V4SnGeC2 (space group P-6m2), tin-119 Mössbauer spectra
functional: r2SCAN
Sn Mössbauer isomer shift with respect to CaSnO3 or SnO2: 1.96 mm/s
Mössbauer quadrupole splitting of tin: 2.18 mm/s
Sn-site Vzz: -26.3 ×10²¹ V/m²
quadrupole asymmetry parameter for tin: 0.00